Task: estimate the r2SCAN result for NaCl-type ScAs (under 10 GPa).
Answer: density of states within about 0.2 eV of the Fermi energy 0.111 states/eV per atom

Q: What does PBEsol give for LaYO3 (space group #156) (under 1.5 GPa)?
A: The frequency of the lowest Γ-point optical mode (negative values denote imaginary frequencies) is 122.0 1/cm, the average lattice thermal conductivity at 300 K is 5.655 W m⁻¹ K⁻¹, the lattice thermal conductivity perpendicular to the c axis at 300 K is 5.584 W m⁻¹ K⁻¹, the lattice thermal conductivity parallel to c (300 K) is 5.797 W m⁻¹ K⁻¹ and the isotopically pure lattice thermal conductivity κ_pure at 300 K, averaged over x, y and z is 5.656 W m⁻¹ K⁻¹.

Task: estimate the LDA result for a freestanding sheet of Pb3Si2C3 (space group #156) (2-layer slab) (remark: doubtful).
Answer: cleavage energy 0.47 J m⁻²

Task: estimate the r2SCAN result for Li3Au (space group #225) (+3% [001] uniaxial strain, lateral dimensions fixed).
Answer: average nearest-neighbor distance 2.736 angstrom, shortest bond length from Li to its first coordination sphere 2.736 angstrom and longest center-to-vertex distance in the Li coordination polyhedron 2.736 angstrom

Task: estimate the r²SCAN+rVV10 result for TaCCl4F4 (space group P1).
Answer: density ρ 3.29 g/cm3 and cohesive energy 4.44 eV/atom

Q: What does r2SCAN give for MnCrF4 (space group C2/m)?
A: The average volume per atom is 12.9 Å3/atom.

Q: What does r2SCAN give for Y2FeAl4Ge2 (space group #139)?
A: The magnetic moment per atom is 0.00 μB per atom.

Task: estimate the PBE result for ZrHf2C3 (space group #164).
Answer: density of states within about 0.2 eV of the Fermi energy 0.143 states/eV per atom

Q: What does PBEsol give for LiPt2Zn (space group P4/mmm)?
A: The ρel-ph (T = 300 K, lowest-resistivity direction) is 3.83 uOhm cm, the ratio of the largest to the smallest principal resistivity is 1.01, the phonon contribution to the electrical resistivity at 77 K (Ziman formula) is 0.74 uOhm cm, the phonon-limited (1/ρ)(dρ/dT) at T = 300 K is 0.36 % per K, the electron momentum relaxation time at 300 K (Drude model) is 27.8 fs and the ħω_p (PBEsol) is 6.76 eV.

Q: What does PBEsol give for the point defect H_i in ZrAl6 (space group #65)?
A: The H–host binding energy for a single guest atom is -0.42 eV, the volume occupied by a single inserted H atom is 2.5 Å³ and the total magnetic moment of the cell with one extra H atom relative to the pristine cell is 0.00 μB.

Q: What does PBEsol, from the optical spectrum give for Sr2TaReO6 (space group Fm-3m) (wavelength: 633, thickness: 10)?
A: The free-carrier plasma energy is 3.91 eV.

Q: What does r2SCAN give for Al2PSb (space group #166)?
A: The density of states within about 0.2 eV of the Fermi energy is 0.332 states/eV per atom, the ⟨vF⟩ is 8.929 10⁵ m/s, the free-carrier plasma energy averaged over all directions is 6.410 eV, the ωp (basal plane) is 6.715 eV, the Drude ħω_p (c-axis component) is 5.752 eV and the ρ × λ (directional average) is 12.26 10⁻¹⁶ Ω m².

Q: What does optB88-vdW give for Cs2NaSbCl6 double perovskite?
A: The calculated Eg (direct) is 3.241 eV.

Q: What does anisotropic Eliashberg theory in PBEsol give for Pb4AsSe3 (space group #166)?
A: The Tc (aniso. Eliashberg) is 3.7 K.

Q: What does HSE06 give for CsSnI3 (space group #62)?
A: The calculated E_gap is 1.08 eV.

Q: What does r²SCAN+U give for LiCo2F6 (space group #149)?
A: The density ρ is 4.22 g/cm3 and the decomposition energy (negative if stable) is 22 meV atom⁻¹.